First-principles data

[DFT-r2SCAN] ordered Mn₂Ga₀.₅Al₂.₅ [C2/m]: largest atom-resolved magnetic moment = 3.04 μB, magnetization = 0.89 T, absolute spin polarisation at the Fermi level = 18 %, FM stabilisation energy against the most favourable competing order = 24 meV per magnetic atom
[DFT-r2SCAN] Mo₂Ti₂C₃ [C2/m]: shear modulus μ = 144 GPa, E-modulus = 358 GPa, negative ratio of transverse to axial strain = 0.24, density = 6.70 g/cc, bulk modulus −V(∂P/∂V) = 232 GPa, universal anisotropy factor A_U = 0.29
[DFT-r2SCAN] Ti₄CAs₂ [Pbam]: Drude plasma energy ħΩ_p = 1.88 eV, √⟨v_F²⟩ = 1.87 ×10⁵ m/s, ρ_0λ product = 29.0 ×10⁻¹⁶ Ω m², ħω_p,min = 1.62 eV, maximum plasma energy ħω_p = 2.23 eV, product of bulk resistivity and mean free path (ρ_0λ) along the optimal axis = 20.9 ×10⁻¹⁶ Ω m²
[DFT-r2SCAN] SnCu₅Pt₆ [Immm]: imaginary dielectric function ε_2 (interband only) at 0.5 eV = 46, imaginary dielectric function ε_2 (interband only) at 0.75 eV = 30, imaginary dielectric function ε_2 (interband only) at 1 eV = 25, imaginary dielectric function ε_2 (interband only) at 1.25 eV = 22, imaginary dielectric function ε_2 (interband only) at 1.5 eV = 18, imaginary dielectric function ε_2 (interband only) at 2 eV = 18
[DFT-r2SCAN] Ga₂Fr₂As₂O₇ [Imm2]: CBM effective mass = 0.95 m_0
[DFT-r2SCAN] TaRh2 [I41/amd]: density = 14.32 g/cc, nearest-neighbor distance averaged over all atoms = 2.688 Å, unit cell dimension a = 3.859 Å, c = 24.10 Å, shortest Rh nearest-neighbor distance = 2.666 Å
[r2SCAN+rVV10] pyrite-type MnTe2 [Pa-3]: shear modulus μ = 28.9 GPa, E-modulus = 71.1 GPa, negative ratio of transverse to axial strain = 0.23, density = 6.28 g/cc, bulk modulus −V(∂P/∂V) = 43.9 GPa, universal anisotropy factor A_U = 0.00; vs measured: density = 6.15 g/cm³ (from lattice constant), bulk modulus = 32.4 GPa (pyrite)
[r2SCAN with HSE06 band edges] high-barium disilicate, point defect K_Ba, 8f (0.16, 0.45, 0.44), growth conditions giving the lowest defect formation energy (remark: further charges may be stable): formation energy at the VBM for charge state 0 = 1.50 eV, formation energy at the VBM for charge state -1 = 3.28 eV
[r2SCAN shifted to the HSE06 gap] AuAg₅F₆ [C2/m]: 589 nm refractive index along an indicatrix axis inclined at 33° to a = 2.18, refractive index (589 nm, 27° from c) = 2.30, refractive index n_b at 589 nm = 2.37
[DFT-r2SCAN] Ga₃Co₅ [Cmmm]: Drude plasma energy ħΩ_p = 4.76 eV, √⟨v_F²⟩ = 6.30 ×10⁵ m/s, ρ_0λ product = 15.4 ×10⁻¹⁶ Ω m², ħω_p,min = 4.44 eV, maximum plasma energy ħω_p = 5.03 eV, product of bulk resistivity and mean free path (ρ_0λ) along the optimal axis = 14.3 ×10⁻¹⁶ Ω m²
[DFT-r2SCAN] Ru₄ScY [F4̄3m]: CIELAB lightness L* = 90, a* value = 0.00, b* = 1, metric chroma C*_ab = 1
[DFT-r2SCAN] Sn₄Pd₃Ag₆Cu₃ [Cm]: density = 10.03 g/cc, nearest-neighbor distance averaged over all atoms = 2.778 Å, unit cell dimension a = 9.815 Å, b = 9.307 Å, c = 7.686 Å, conventional-cell β = 129.7 deg
[DFT-r2SCAN] YPd2Sb [Fm-3m]: degree of current spin polarization (negative when minority-spin dominated) = 0.00 %, ħω_p (minimum over directions) = 3.53 eV, largest principal value of the plasma frequency tensor = 3.53 eV, resistivity–mean free path product = 23.7 10⁻¹⁶ Ω m², ρ × λ (best axis) = 23.7 10⁻¹⁶ Ω m², ρ × λ (worst-case axis) = 23.7 10⁻¹⁶ Ω m²
[DFT-r2SCAN] Ca2YRuO6 [P21/c]: shear modulus μ = 75.3 GPa, E-modulus = 194 GPa, negative ratio of transverse to axial strain = 0.29, density = 4.78 g/cc, bulk modulus −V(∂P/∂V) = 153 GPa, universal anisotropy factor A_U = 0.34
[DFT-r2SCAN] Cu₄MgSr₂Ge₃ [P4̄m2]: dip position in the reflection spectrum = 410 nm, reflectance R(λ_dip) = 38 %
[r2SCAN+rVV10 with HSE06 band edges] Fm-3m PbSe(110) on R-3 MgPSe3(0001): band offset VBM(PbSe) − VBM(MgPSe₃) = 1.99 eV
[SevenNet-l3i5+D3(BJ) (machine-learned potential)] germanium disulfide [P2₁/c]: largest normal-mode wavenumber at the simulation cell's Brillouin-zone center = 418.1 1/cm
[HSE03] chalcopyrite silver indium selenide [I4̄2d], point defect Ga_In, site fraction 1/10: calculated largest E_g near the Fermi energy = 0.843 eV, calculated energy gap between occupied and unoccupied states = 0.843 eV; vs measured: undoped AgInSe2 (chalcopyrite, I-42d): band gap = 1.24 eV (direct)
[rVV10] GaSiTe [C2/m]: volume = 27.6 Å³/atom
[DFT-r2SCAN] ordered CuGa₁.₅Al₀.₅ [P4̄m2]: Cu–Al nearest-neighbor distance = 2.48 Å, Cu–Ga nearest-neighbor distance = 2.48 Å
[r2SCAN+rVV10] ordered BaTe₀.₅Se₀.₅ [R3̄m]: volume = 39.5 Å³/atom
[DFT-HSE06] Sr2PdCuAs2 [P-6m2], (11-20) surface, 6.3 Å film (remark: doubtful: it includes the strain energy of another functional's geometry): surface formation energy = 0.97 J m-2
[r2SCAN+rVV10] Ba2CrTiSe6 [P-3m1]: 4p orbital population per Se atom (occupied states) = 4.8, band center ε_4p − E_F of occupied Se states = -2.36 eV
[DFT-r2SCAN] Al₂Ni₇Ca₃ [R3̄m]: volume-specific absorption cross-section σ_abs/V of a small sphere in H₂O (400–700 nm) = 25 μm²/μm³, volume-specific absorption cross-section σ_abs/V of a small sphere in H₂O (700–1350 nm) = 4.5 μm²/μm³
[DFT-HSE06] ordered BeSiAs₀.₅P₁.₅ [C2], point defect C_As: ε(0/-) − E_v = 0.06 eV, E_c − ε(0/-) = 1.62 eV
[DFT-r2SCAN] RhYbLa₂O₆ [P2₁/c]: calculated electronic band gap = 0.42 eV
[DFT-r2SCAN] AuCuPt₂Sc₄ [R3̄m]: Drude plasma energy ħΩ_p = 4.84 eV, √⟨v_F²⟩ = 5.17 ×10⁵ m/s, ρ_0λ product = 11.5 ×10⁻¹⁶ Ω m², ħω_p,min = 4.79 eV, maximum plasma energy ħω_p = 4.86 eV, product of bulk resistivity and mean free path (ρ_0λ) along the optimal axis = 11.4 ×10⁻¹⁶ Ω m²
[MS-B86bl] Mo₂NbZrS₈ [P6̄m2] (remark: doubtful: it includes the strain energy of another functional's geometry): formation energy = -0.88 eV atom⁻¹
[mBEEF] AlNi₂Ti [P4/mmm]: calculated electronic band gap = 0.00 eV; vs measured: AlNi2Ti (Heusler, Fm-3m): band gap = 0 eV (a metal, no gap)
[r2SCAN shifted to the HSE06 gap+SOC] PbTl₂CsBr₅ [Immm]: calculated offset of the absorption onset above the band gap = 0.00 eV, direct optical absorption onset E_onset at 10 μm⁻¹ = 2.76 eV, direct optical absorption coefficient α at λ = 589 nm = 0.00 per μm, ideal PCE at 0.5 μm absorber thickness (direct transitions only) = 15.2 %
[DFT-r2SCAN] BeLiAsO₄ [I4̄]: energy spacing of the two uppermost valence bands = 0.12 eV
[r2SCAN+rVV10] Ba₆PTe₂I₃ [C2/m]: N(E_F) including spin-orbit coupling = 0.39 per eV per atom